First-principles data

1. Cu2Pt6B (P-62m, no. 189): r2SCAN unit cell volume 122.2 Å³, number of atoms in the cell 9
2. Zn3Mg2S4Se (Imm2, no. 44): r2SCAN volume of the conventional unit cell 428.3 Å³, number of atoms in the cell 20
3. ZnGdI5 (C2/m, no. 12): r2SCAN+rVV10 volume of the conventional unit cell (28 atoms) 1129 Å³, volume per atom 40.32 Å³
4. Ruddlesden-Popper Sr2HfO4 (I4/mmm): SevenNet-0 (machine-learned potential) volume of the unit cell (Z = 2) 217.7 Å³, volume per atom 15.55 Å³
5. Sr2In3 (Fdd2): r2SCAN volume of the conventional unit cell 1281 Å³, number of formula units Z 8
6. Ag5Zn3La2 (C2, no. 5): SOGGA unit-cell volume (Z = 2) 408.4 Å³
7. MgCa5 (P-6m2, no. 187): PBEsol volume of the conventional unit cell (6 atoms) 227.1 Å³, volume per atom 37.85 Å³
8. Ruddlesden-Popper Sr3Fe2O6 (I4/mmm): rigid-ion Morse (force field) (remark: not the ground state) unit cell volume (22 atoms) 306.8 Å³
9. La2NiCuC (P4/mmm): PBEsol conventional cell volume (Z = 1) 99.24 Å³
10. TaMo2 (Fd-3m): PET-OMAD-S (machine-learned potential) unit cell volume 397.7 Å³, number of formula units Z 8
11. SnLi2CSiO7 (P21/m, no. 11): SevenNet-0 (machine-learned potential) volume of the unit cell (24 atoms) 295.1 Å³
12. VWSi2C4 (P3m1): r2SCAN volume of the conventional unit cell (8 atoms) 89.26 Å³
13. rutile NiF2 (P42/mnm, no. 136): LDA unit cell volume (Z = 2) 62.18 Å³
14. Ti2Nb5Mo4 (C2/m): r2SCAN volume of the unit cell 369.4 Å³, number of formula units Z 2
15. Ir4La2SbAs3 (P-4m2, no. 115): r2SCAN volume of the conventional unit cell (10 atoms) 194.5 Å³
16. Ta2Pd8Al (Immm): r2SCAN unit cell volume (22 atoms) 340.8 Å³, volume per atom 15.49 Å³
17. TlAuI4 (C2/m, no. 12): r2SCAN unit cell volume (Z = 2) 502.5 Å³
18. NiPdCo (P-3m1, no. 164): PBEsol volume of the unit cell (Z = 2) 71.98 Å³
19. RbNa2Pd3P2 (R-3m): r2SCAN volume of the unit cell (hexagonal axes, 24 atoms) 515.3 Å³
20. Ag2RbPS4 (I-42m, no. 121): PBEsol unit cell volume (Z = 2) 358.6 Å³
21. Tl2Te5 (I4/m, no. 87): LAK unit cell volume 562.9 Å³, number of atoms in the cell 14, volume per atom 40.21 Å³
22. Zn2CdMg2O5 (I-4m2, no. 119): MS-PBEl volume of the conventional unit cell 260.4 Å³, number of atoms in the cell 20
23. FeMnY (Imma, no. 74): r2SCAN conventional cell volume 220.3 Å³, number of atoms in the cell 12, volume per atom 18.36 Å³
24. wurtzite GaSb (P63mc): LDA cell volume V (4 atoms) 112.1 Å³
25. YLa3N4 (Pm-3m, no. 221): PBE volume of the conventional unit cell (Z = 1) 142.0 Å³
26. Sc4Te3 (R-3m, no. 166): PET-OMat-S (machine-learned potential) conventional cell volume (hexagonal axes) 548.6 Å³, number of atoms in the cell 21, volume per atom 26.12 Å³
27. FeRaTeO6 (P312, no. 149): r2SCAN+U volume of the conventional unit cell 139.7 Å³, number of atoms in the cell 9, volume per atom 15.52 Å³
28. PtNiRu2O8 (Immm, no. 71): r2SCAN volume of the unit cell 247.9 Å³, number of atoms in the cell 24, volume per atom 10.33 Å³
29. fergusonite YNbO4 (C2/c): r2SCAN conventional cell volume 295.4 Å³, number of formula units Z 4
30. CrLi2O4 (I-42d, no. 122): PBEsol cell volume 324.0 Å³, number of formula units Z 4
31. CuMo3 (Pm-3m, no. 221): PET-OMAD-S (machine-learned potential) unit cell volume (4 atoms) 57.10 Å³, volume per atom 14.27 Å³
32. NbRhO4 (I41md, no. 109): r2SCAN unit cell volume (24 atoms) 269.0 Å³